When ZnC8O4F4·4H2O [P-1] is calculated with r2SCAN+rVV10, the Pugh's ratio B/G is 1.94, the vl is 4.65 km/s, the S-wave velocity VS is 2.57 km/s, the average speed of sound is 2.87 km/s, the θ_Debye is 407 K and the glass limit of κ_lat is 1.2 W/m-K.

When ordered PtGa0.25Al0.75 [R3] is calculated with r2SCAN meta-GGA (remark: metallic, and in good metals electrons carry most of the heat), the Pugh's ratio B/G is 2.61, the vl is 4.81 km/s, the S-wave velocity VS is 2.42 km/s, the average speed of sound is 2.72 km/s, the θ_Debye is 331 K and the glass limit of κ_lat is 0.90 W/m-K.

When Ca3AgIn3Si2 [P-62m] is calculated with r2SCAN meta-GGA (remark: metallic, and in good metals electrons carry most of the heat), the Pugh's ratio B/G is 1.43, the vl is 4.72 km/s, the S-wave velocity VS is 2.84 km/s, the average speed of sound is 3.14 km/s, the θ_Debye is 328 K and the glass limit of κ_lat is 0.71 W/m-K.

When Hf5CN4 [I4/m] is calculated with r2SCAN meta-GGA (remark: metallic, and in good metals electrons carry most of the heat), the Pugh's ratio B/G is 1.53, the vl is 6.15 km/s, the S-wave velocity VS is 3.63 km/s, the average speed of sound is 4.03 km/s, the θ_Debye is 527 K and the glass limit of κ_lat is 1.4 W/m-K.

When MnPdS4 [Imma] is calculated with r2SCAN meta-GGA, the Pugh's ratio B/G is 1.84, the vl is 4.58 km/s, the S-wave velocity VS is 2.57 km/s, the average speed of sound is 2.86 km/s, the θ_Debye is 317 K and the glass limit of κ_lat is 0.75 W/m-K.

We ran r2SCAN+rVV10 on Bi5S7 [C2/m] (remark: metallic, and in good metals electrons carry most of the heat) and found that its Pugh's ratio B/G is 3.01, its vl is 3.06 km/s, its S-wave velocity VS is 1.47 km/s, its average speed of sound is 1.65 km/s, its θ_Debye is 167 K and its glass limit of κ_lat is 0.38 W/m-K.

We ran r2SCAN+rVV10 on PdPt2Se6 [P-31m] (remark: metallic, and in good metals electrons carry most of the heat) and found that its Pugh's ratio B/G is 1.72, its vl is 3.40 km/s, its S-wave velocity VS is 1.95 km/s, its average speed of sound is 2.16 km/s, its θ_Debye is 235 K and its glass limit of κ_lat is 0.54 W/m-K.

We ran r2SCAN+rVV10 on GeOF2 [Pnna] and found that its Pugh's ratio B/G is 0.98, its vl is 2.41 km/s, its S-wave velocity VS is 1.59 km/s, its average speed of sound is 1.74 km/s, its θ_Debye is 213 K and its glass limit of κ_lat is 0.53 W/m-K.

We ran r2SCAN meta-GGA on Sr3Ca4Ag4 [Immm] (remark: metallic, and in good metals electrons carry most of the heat) and found that its Pugh's ratio B/G is 2.69, its vl is 3.21 km/s, its S-wave velocity VS is 1.60 km/s, its average speed of sound is 1.80 km/s, its θ_Debye is 167 K and its glass limit of κ_lat is 0.35 W/m-K.

We ran r2SCAN meta-GGA on PtCu4Au3 [I4/mmm] (remark: metallic, and in good metals electrons carry most of the heat) and found that its Pugh's ratio B/G is 3.37, its vl is 3.97 km/s, its S-wave velocity VS is 1.83 km/s, its average speed of sound is 2.06 km/s, its θ_Debye is 254 K and its glass limit of κ_lat is 0.72 W/m-K.

When W3Mo4Cr [P4/mmm] is calculated with r2SCAN meta-GGA (remark: metallic, and in good metals electrons carry most of the heat), the Pugh's ratio B/G is 1.99, the vl is 5.73 km/s, the S-wave velocity VS is 3.14 km/s, the average speed of sound is 3.50 km/s, the θ_Debye is 420 K and the glass limit of κ_lat is 1.1 W/m-K.

When Sc6CoRh2 [Fmmm] is calculated with r2SCAN meta-GGA (remark: metallic, and in good metals electrons carry most of the heat), the Pugh's ratio B/G is 1.87, the vl is 4.97 km/s, the S-wave velocity VS is 2.78 km/s, the average speed of sound is 3.09 km/s, the θ_Debye is 342 K and the glass limit of κ_lat is 0.81 W/m-K.

We ran r2SCAN meta-GGA on MgZn11Ga [C2/m] (remark: metallic, and in good metals electrons carry most of the heat) and found that its Pugh's ratio B/G is 3.06, its vl is 4.12 km/s, its S-wave velocity VS is 1.97 km/s, its average speed of sound is 2.21 km/s, its θ_Debye is 266 K and its glass limit of κ_lat is 0.73 W/m-K.

When Mn6FeCo5 [Immm] is calculated with r2SCAN meta-GGA (remark: metallic, and in good metals electrons carry most of the heat), the Pugh's ratio B/G is 1.63, the vl is 6.26 km/s, the S-wave velocity VS is 3.64 km/s, the average speed of sound is 4.03 km/s, the θ_Debye is 527 K and the glass limit of κ_lat is 1.4 W/m-K.

When ikunolite (Bi4S3) is calculated with r2SCAN+rVV10 (remark: metallic, and in good metals electrons carry most of the heat), the Pugh's ratio B/G is 2.27, the vl is 2.74 km/s, the S-wave velocity VS is 1.44 km/s, the average speed of sound is 1.61 km/s, the θ_Debye is 157 K and the glass limit of κ_lat is 0.34 W/m-K.

When La2MnN3 [Immm] is calculated with r2SCAN meta-GGA, the Pugh's ratio B/G is 1.79, the vl is 6.17 km/s, the S-wave velocity VS is 3.49 km/s, the average speed of sound is 3.88 km/s, the θ_Debye is 466 K and the glass limit of κ_lat is 1.2 W/m-K.